crystal; symmetry; theory; remark; bulk-to-shear modulus ratio; speed of sound (longitudinal) [km s⁻¹]; S-wave velocity VS [km s⁻¹]; mean sound velocity vm [km s⁻¹]; ΘD [K]; κph,min [W m⁻¹ K⁻¹]
Al₂FeY; Cmcm; r2SCAN meta-GGA; metallic, and in good metals electrons carry most of the heat; 1.67; 5.88; 3.39; 3.77; 425; 1.0
Ba₂Sb₃Sr₂; C2/m; r²SCAN+rVV10; -; 1.97; 3.19; 1.75; 1.96; 169; 0.32
Au₄Ga₃La₂Mg; P-4m2; r2SCAN meta-GGA; metallic, and in good metals electrons carry most of the heat; 3.29; 3.56; 1.66; 1.87; 200; 0.50
La4GaSe3; Pm-3m; r²SCAN+rVV10; metallic, and in good metals electrons carry most of the heat; 1.74; 4.41; 2.51; 2.79; 272; 0.56
PdPt₅Rh₄; P4/mmm; r2SCAN meta-GGA; metallic, and in good metals electrons carry most of the heat; 2.34; 4.77; 2.49; 2.78; 338; 0.90
AgBaSr₃; Pm-3m; r2SCAN meta-GGA; metallic, and in good metals electrons carry most of the heat; 1.77; 2.90; 1.65; 1.83; 147; 0.25
In₂S₃Sn₂; C2/c; r²SCAN+rVV10; metallic, and in good metals electrons carry most of the heat; 1.51; 3.15; 1.87; 2.07; 211; 0.45
Ir₂NbSrTi; I-4m2; r2SCAN meta-GGA; metallic, and in good metals electrons carry most of the heat; 2.92; 4.52; 2.19; 2.46; 266; 0.66
FeNiP₆; C2/m; r2SCAN meta-GGA; metallic, and in good metals electrons carry most of the heat; 1.25; 8.47; 5.26; 5.80; 709; 1.8
Ba₃Cu₂Zn; P4/mmm; r2SCAN meta-GGA; metallic, and in good metals electrons carry most of the heat; 1.95; 2.80; 1.55; 1.73; 163; 0.33
AuLaZn₁₁; C2/m; r2SCAN meta-GGA; metallic, and in good metals electrons carry most of the heat; 1.84; 4.37; 2.46; 2.73; 322; 0.81
bismuth(III) sulfate; C2/c; r2SCAN meta-GGA; -; 1.42; 4.02; 2.43; 2.68; 329; 0.84
Ni₇Ta₂; C2/m; r2SCAN meta-GGA; metallic, and in good metals electrons carry most of the heat; 2.58; 5.60; 2.83; 3.17; 415; 1.2
Co₄GaY₄; C2/m; r2SCAN meta-GGA; metallic, and in good metals electrons carry most of the heat; 2.83; 4.33; 2.12; 2.38; 263; 0.66
Hf2FePdCu2Al2; P-4m2; r2SCAN meta-GGA; metallic, and in good metals electrons carry most of the heat; 2.73; 4.82; 2.39; 2.68; 324; 0.88
As₄CoNi₃Y₂; P-4m2; r2SCAN meta-GGA; metallic, and in good metals electrons carry most of the heat; 2.43; 5.23; 2.70; 3.02; 358; 0.94
Cd2Zn2Te3Se; C2; r²SCAN+rVV10; -; 2.63; 3.63; 1.82; 2.04; 197; 0.42
La2Au4SnBi; P-3m1; r2SCAN meta-GGA; metallic, and in good metals electrons carry most of the heat; 3.68; 3.08; 1.37; 1.55; 158; 0.38
Al₁₀Ba₃O₂₀Pt; C2/m; r2SCAN meta-GGA; -; 1.90; 6.94; 3.86; 4.29; 551; 1.5
CrS₈Sb₃; R-3m; r²SCAN+rVV10; metallic, and in good metals electrons carry most of the heat; 1.55; 4.13; 2.43; 2.69; 285; 0.63
Ca₂Ni₃Zn; P6₃/mmc; r2SCAN meta-GGA; metallic, and in good metals electrons carry most of the heat; 2.56; 4.84; 2.46; 2.75; 325; 0.86
Al₄Ca₃O₁₀Zn; Pca2₁; r2SCAN meta-GGA; -; 1.75; 7.49; 4.27; 4.74; 604; 1.6
C3H5N5O3Zn; Cc; r²SCAN+rVV10; -; 2.67; 4.87; 2.43; 2.73; 385; 1.2
MoNb₂Sb; Ama2; r2SCAN meta-GGA; metallic, and in good metals electrons carry most of the heat; 1.94; 5.96; 3.29; 3.67; 419; 1.0
BaF₆V₂; P-31m; r²SCAN+U; -; 3.84; 4.65; 2.04; 2.31; 271; 0.76
N₉ScTi₉; P-1; r2SCAN meta-GGA; metallic, and in good metals electrons carry most of the heat; 1.52; 9.69; 5.74; 6.36; 875; 2.5
FeTiV₂; Immm; r2SCAN meta-GGA; metallic, and in good metals electrons carry most of the heat; 2.17; 6.99; 3.73; 4.17; 528; 1.5
silver cadmium iodide; I-42m; r²SCAN+rVV10; -; 3.49; 2.15; 0.98; 1.10; 99; 0.21
indium arsenate; I4₁/amd; r2SCAN meta-GGA; -; 2.50; 6.33; 3.23; 3.62; 470; 1.4
SrMo2O4(AsO4)2; P21/c; r2SCAN meta-GGA; -; 1.81; 4.91; 2.77; 3.09; 381; 1.0
GeSbSc₄Te₂; P2/m; r2SCAN meta-GGA; metallic, and in good metals electrons carry most of the heat; 1.58; 4.92; 2.88; 3.19; 327; 0.70
Ba3Sb2; P-3m1; r²SCAN+rVV10; -; 2.13; 3.09; 1.66; 1.85; 156; 0.29